La6Zn5Ge in Cmmm by r2SCAN meta-GGA => plasma frequency 2.64 eV, rms Fermi velocity 2.76 ×10⁵ m/s, resistivity times mean free path 22.5 ×10⁻¹⁶ Ω m², lowest plasma frequency 2.36 eV, highest plasma frequency 2.84 eV, resistivity times mean free path along best axis 20.2 ×10⁻¹⁶ Ω m²
TiPd3In in C2/m by r2SCAN meta-GGA => width of hyperbolic range 0.00 eV, mean interband ε2 from 800 to 2500 nm 43
TlCl (thallium(I) chloride) in Fm-3m, (001) face, 12.7 Å thick layer by HSE06 hybrid DFT => surface electron affinity 2.17 eV
HfMo2O8 in P-3m1, (0001) surface, ending in O over Mo by r2SCAN+rVV10 => cleavage energy 31.5 meV/Å², tensile surface stress averaged over directions 0.1 N/m
AgIn5Se4S4 in P-42m by r2SCAN+rVV10 (remark: without LO-TO splitting) => highest zone-center phonon frequency 323 cm⁻¹
Mg3Cu4Al2 in C2/m by r2SCAN meta-GGA => permittivity at 633 nm (ε1) -17, permittivity at 633 nm (ε2) 11
Pb3Se2Cl2 in C2/m by r2SCAN+rVV10 => volume 30.5 Å³ per atom
Mg2ZnCdTe4 in Pm, ε_biax = +2.4% in the (001) plane by DFT (PBEsol) => volume 32.9 Å³ per atom